Computed values

YMnCo₄ (space group P6₃mc) by r2SCAN → crystal density 7.52 g cm⁻³, cohesive energy per atom 4.49 eV/atom, total DOS at the Fermi energy 0.75 per eV per atom
FrLiMg2Bi2 (space group P-3m1) by r2SCAN → crystal density 5.79 g cm⁻³, decomposition energy ΔEd (compound minus competing phases) 32 meV atom⁻¹
alpha-quartz germanium dioxide by r2SCAN+rVV10 → crystal density 4.39 g cm⁻³, cohesive energy per atom 5.05 eV/atom [measured: density = 4.228 g/cm³ (α-quartz type, 298 K), cohesive energy = 4.9094 eV per atom (hexagonal, 0 K)]
europium disilicate (Eu₂Si₂O₇) (space group C2/m) by r2SCAN → crystal density 5.23 g cm⁻³, decomposition energy ΔEd (compound minus competing phases) 21 meV atom⁻¹, cohesive energy per atom 6.20 eV/atom [measured: Eu2Si2O7 (type B (triclinic), P-1): density = 5.62 g/cm³ (powder, X-ray density)]
Li₂ZnGeSe₄ (space group I4̄) by r2SCAN+rVV10 → crystal density 4.23 g cm⁻³, decomposition energy ΔEd (compound minus competing phases) -20 meV atom⁻¹, cohesive energy per atom 3.37 eV/atom [measured: Li2ZnGeSe4 (monoclinic, Pc): density = 4.193 g/cm³ (calculated from X-ray cell)]
BaCaGe (space group Pnma) by r2SCAN → crystal density 4.15 g cm⁻³, decomposition energy ΔEd (compound minus competing phases) -36 meV atom⁻¹, cohesive energy per atom 3.38 eV/atom
AlNCl4 (space group C2/m) by rev-vdW-DF2 → crystal density 2.11 g cm⁻³, decomposition energy ΔEd (compound minus competing phases) 34 meV atom⁻¹
LiCaP (space group P6₃/mmc) by r2SCAN+rVV10 → crystal density 2.27 g cm⁻³, decomposition energy ΔEd (compound minus competing phases) 28 meV atom⁻¹, cohesive energy per atom 3.65 eV/atom
SrPtBe₂Si (space group I4mm) by PBEsol → crystal density 6.76 g cm⁻³, total DOS at the Fermi energy 0.32 per eV per atom
CsCdScSe3 (space group Cmcm) by r2SCAN+rVV10 → crystal density 5.01 g cm⁻³, decomposition energy ΔEd (compound minus competing phases) 37 meV atom⁻¹, cohesive energy per atom 3.88 eV/atom
NaLi2Ag (space group P4/mmm) by LDA → crystal density 3.14 g cm⁻³, total DOS at the Fermi energy 0.34 per eV per atom
KGdSiS₄ (space group P2₁) by r2SCAN → crystal density 3.33 g cm⁻³, decomposition energy ΔEd (compound minus competing phases) -45 meV atom⁻¹, cohesive energy per atom 4.69 eV/atom
NaRu4P4 (space group P4/mmm) by r2SCAN+rVV10 → crystal density 6.26 g cm⁻³, decomposition energy ΔEd (compound minus competing phases) 64 meV atom⁻¹, cohesive energy per atom 5.28 eV/atom, total DOS at the Fermi energy 0.45 per eV per atom
K₂LuZn₃Ge₃ (space group P3m1) by PBEsol → crystal density 5.10 g cm⁻³, total DOS at the Fermi energy 0.29 per eV per atom
Rb₂KBiBr₆ (space group Fm3̄m) by r2SCAN+rVV10 → crystal density 3.70 g cm⁻³, decomposition energy ΔEd (compound minus competing phases) 77 meV atom⁻¹, cohesive energy per atom 2.89 eV/atom
La₄NiN (space group C2/m) by r2SCAN → crystal density 6.58 g cm⁻³, decomposition energy ΔEd (compound minus competing phases) 60 meV atom⁻¹, cohesive energy per atom 4.77 eV/atom, total DOS at the Fermi energy 0.93 per eV per atom
CsKSn₂ (space group C2/c) by r2SCAN+rVV10 → crystal density 3.91 g cm⁻³, decomposition energy ΔEd (compound minus competing phases) 23 meV atom⁻¹, cohesive energy per atom 2.55 eV/atom
CsVS₂ (space group I4̄2d) by PBE → crystal density 3.39 g cm⁻³, decomposition energy ΔEd (compound minus competing phases) 132 meV atom⁻¹, cohesive energy per atom 4.07 eV/atom, total DOS at the Fermi energy 0.46 per eV per atom
BaAl₂TeI₆ (space group P1) by r2SCAN+rVV10 → crystal density 4.29 g cm⁻³, decomposition energy ΔEd (compound minus competing phases) 28 meV atom⁻¹, cohesive energy per atom 3.20 eV/atom
MgMoO4 (space group F-43m) by r2SCAN → crystal density 1.97 g cm⁻³, decomposition energy ΔEd (compound minus competing phases) 69 meV atom⁻¹, cohesive energy per atom 5.54 eV/atom
Sc2PdTe (space group Fm-3m) by PBE → crystal density 6.47 g cm⁻³, decomposition energy ΔEd (compound minus competing phases) 343 meV atom⁻¹, cohesive energy per atom 4.28 eV/atom, total DOS at the Fermi energy 0.97 per eV per atom
niobium pentoxide (Nb₂O₅) (space group Fmm2), without spin polarization by r2SCAN → crystal density 4.43 g cm⁻³, cohesive energy per atom 6.74 eV/atom [measured: Nb2O5 (phase not stated): density = 4.55 g/cm³, cohesive energy = 6.79 eV per atom]
In₄Ga₂Bi₃ (space group R3̄m) by r2SCAN → crystal density 8.37 g cm⁻³, cohesive energy per atom 2.41 eV/atom, total DOS at the Fermi energy 0.385 per eV per atom
BiRhO3 (space group Pnma) by r2SCAN → crystal density 9.82 g cm⁻³, decomposition energy ΔEd (compound minus competing phases) 25 meV atom⁻¹, cohesive energy per atom 4.32 eV/atom